Formula & Space group & Theory & Result \\
\hline
TaV2C & Cmcm & r2SCAN & E_hull 56 meV/atom; energy of cohesion 6.67 eV per atom; total density of states (TDOS) at EF 0.36 per eV per atom; bare Sommerfeld coefficient 3.40 mJ/(mol K²); theoretical density 10.39 g/cm3; formation energy with SOC -0.438 eV per atom \\
Y4Mg5Ag & C2/m & r2SCAN & E_hull 48 meV/atom; energy of cohesion 2.90 eV per atom; total density of states (TDOS) at EF 0.72 per eV per atom; bare Sommerfeld coefficient 17.0 mJ/(mol K²); theoretical density 3.76 g/cm3 \\